{"compound": "Ag2Cl8RbV", "space_group": "P-1", "method": "r2SCAN+rVV10", "main component V_zz of the EFG tensor at V [×10²¹ V/m²]": 5.33, "V quadrupolar asymmetry parameter η_Q": 0.54, "magnitude of the V quadrupole coupling constant [MHz]": 6.71, "highest pure quadrupole resonance frequency of vanadium [MHz]": 1.39}
{"compound": "CaCu2Mg4", "space_group": "P42/mnm", "method": "r2SCAN meta-GGA", "main component V_zz of the EFG tensor at Mg [×10²¹ V/m²]": 0.83, "Mg quadrupolar asymmetry parameter η_Q": 0.80, "magnitude of the Mg quadrupole coupling constant [MHz]": 3.97, "highest pure quadrupole resonance frequency of magnesium [MHz]": 1.09, "main component V_zz of the EFG tensor at Cu [×10²¹ V/m²]": 1.39, "Cu quadrupolar asymmetry parameter η_Q": 0.25}
{"compound": "K2O2Pt", "space_group": "Immm", "method": "r2SCAN meta-GGA", "main component V_zz of the EFG tensor at K [×10²¹ V/m²]": 1.20, "K quadrupolar asymmetry parameter η_Q": 0.70, "magnitude of the K quadrupole coupling constant [MHz]": 1.76, "highest pure quadrupole resonance frequency of potassium [MHz]": 0.948, "main component V_zz of the EFG tensor at O [×10²¹ V/m²]": -9.61, "O quadrupolar asymmetry parameter η_Q": 0.76}
{"compound": "Ca2Pd4AuSb3", "space_group": "P-4m2", "method": "r2SCAN meta-GGA", "main component V_zz of the EFG tensor at Ca [×10²¹ V/m²]": 0.62, "Ca quadrupolar asymmetry parameter η_Q": 0.28, "magnitude of the Ca quadrupole coupling constant [MHz]": 0.607, "highest pure quadrupole resonance frequency of calcium [MHz]": 0.129}
{"compound": "CrMg2Pd8", "space_group": "C2/m", "method": "r2SCAN meta-GGA", "main component V_zz of the EFG tensor at Mg [×10²¹ V/m²]": -0.39, "Mg quadrupolar asymmetry parameter η_Q": 0.09, "magnitude of the Mg quadrupole coupling constant [MHz]": 1.89, "highest pure quadrupole resonance frequency of magnesium [MHz]": 0.566}
{"compound": "Ra3CdTa2O9", "space_group": "P-3m1", "method": "r2SCAN meta-GGA", "main component V_zz of the EFG tensor at Cd [×10²¹ V/m²]": -2.05, "Cd quadrupolar asymmetry parameter η_Q": 0.00, "main component V_zz of the EFG tensor at Ta [×10²¹ V/m²]": 4.20, "Ta quadrupolar asymmetry parameter η_Q": 0.00, "magnitude of the Ta quadrupole coupling constant [MHz]": 322, "highest pure quadrupole resonance frequency of tantalum [MHz]": 68.9}
{"compound": "F8KReTl2", "space_group": "P2/m", "method": "r2SCAN meta-GGA", "main component V_zz of the EFG tensor at K [×10²¹ V/m²]": -3.30, "K quadrupolar asymmetry parameter η_Q": 0.49, "magnitude of the K quadrupole coupling constant [MHz]": 4.81, "highest pure quadrupole resonance frequency of potassium [MHz]": 2.50, "main component V_zz of the EFG tensor at Tl [×10²¹ V/m²]": 26.7, "Tl quadrupolar asymmetry parameter η_Q": 0.88}
{"compound": "CsF4RbSr", "space_group": "I4mm", "method": "r2SCAN meta-GGA", "main component V_zz of the EFG tensor at Cs [×10²¹ V/m²]": -7.57, "Cs quadrupolar asymmetry parameter η_Q": 0.00, "magnitude of the Cs quadrupole coupling constant [MHz]": 0.628, "highest pure quadrupole resonance frequency of cesium [MHz]": 0.135, "main component V_zz of the EFG tensor at Rb [×10²¹ V/m²]": -3.60, "Rb quadrupolar asymmetry parameter η_Q": 0.00}
{"compound": "KPb", "space_group": "I41/acd", "method": "r2SCAN meta-GGA", "main component V_zz of the EFG tensor at Pb [×10²¹ V/m²]": 19.0, "Pb quadrupolar asymmetry parameter η_Q": 0.72}
{"compound": "Ag2AsGeSe4", "space_group": "P1", "method": "r2SCAN meta-GGA", "main component V_zz of the EFG tensor at Ge [×10²¹ V/m²]": -6.29, "Ge quadrupolar asymmetry parameter η_Q": 0.94, "magnitude of the Ge quadrupole coupling constant [MHz]": 29.8, "highest pure quadrupole resonance frequency of germanium [MHz]": 4.60, "main component V_zz of the EFG tensor at As [×10²¹ V/m²]": -9.48, "As quadrupolar asymmetry parameter η_Q": 0.20}
{"compound": "AgLa2Pd4Si3", "space_group": "P-4m2", "method": "r2SCAN meta-GGA", "main component V_zz of the EFG tensor at La [×10²¹ V/m²]": -4.90, "La quadrupolar asymmetry parameter η_Q": 0.55, "magnitude of the La quadrupole coupling constant [MHz]": 24.4, "highest pure quadrupole resonance frequency of lanthanum [MHz]": 5.07, "main component V_zz of the EFG tensor at Ag [×10²¹ V/m²]": 8.78, "Ag quadrupolar asymmetry parameter η_Q": 0.00}
{"compound": "Cs2K3NaI6", "space_group": "C2/m", "method": "r2SCAN+rVV10", "main component V_zz of the EFG tensor at Cs [×10²¹ V/m²]": 0.68, "Cs quadrupolar asymmetry parameter η_Q": 0.71, "magnitude of the Cs quadrupole coupling constant [MHz]": 0.057, "highest pure quadrupole resonance frequency of cesium [MHz]": 0.012, "main component V_zz of the EFG tensor at Na [×10²¹ V/m²]": -0.24, "Na quadrupolar asymmetry parameter η_Q": 0.45}
{"compound": "O2TeY2", "space_group": "I4/mmm", "method": "r2SCAN meta-GGA", "main component V_zz of the EFG tensor at Te [×10²¹ V/m²]": -2.65, "Te quadrupolar asymmetry parameter η_Q": 0.00}
{"compound": "Ba2InO6Pd", "space_group": "Fm-3m", "method": "r2SCAN meta-GGA", "main component V_zz of the EFG tensor at Ba [×10²¹ V/m²]": 0.00, "main component V_zz of the EFG tensor at Pd [×10²¹ V/m²]": 0.00, "main component V_zz of the EFG tensor at In [×10²¹ V/m²]": 0.00, "main component V_zz of the EFG tensor at O [×10²¹ V/m²]": 14.6, "O quadrupolar asymmetry parameter η_Q": 0.00, "magnitude of the O quadrupole coupling constant [MHz]": 9.04}
{"compound": "Ca4IrMg", "space_group": "C2/c", "method": "r2SCAN meta-GGA", "main component V_zz of the EFG tensor at Mg [×10²¹ V/m²]": -0.51, "Mg quadrupolar asymmetry parameter η_Q": 0.48, "magnitude of the Mg quadrupole coupling constant [MHz]": 2.48, "highest pure quadrupole resonance frequency of magnesium [MHz]": 0.713}
{"compound": "BeF3Fr", "space_group": "Pnma", "method": "r2SCAN meta-GGA", "main component V_zz of the EFG tensor at Fr [×10²¹ V/m²]": 18.4, "Fr quadrupolar asymmetry parameter η_Q": 0.39, "main component V_zz of the EFG tensor at Be [×10²¹ V/m²]": -0.35, "Be quadrupolar asymmetry parameter η_Q": 0.63, "magnitude of the Be quadrupole coupling constant [MHz]": 0.451, "highest pure quadrupole resonance frequency of beryllium [MHz]": 0.240}